| crystal | symmetry | method | result |
|---|---|---|---|
| SrLaAgTe<sub>3</sub> | P2<sub>1</sub>/m, #11 | r²SCAN+rVV10 | bulk over shear modulus 2.05; longitudinal sound speed 3.22 km/s; transverse sound speed 1.75 km/s; mean sound speed 1.95 km/s; Debye temperature 180 K; minimum lattice thermal conductivity 0.36 W/(m K) |
| Y<sub>2</sub>Rh<sub>4</sub>AlGa<sub>3</sub> | Amm2, #38 | rSCAN | theoretical band gap 0.00 eV |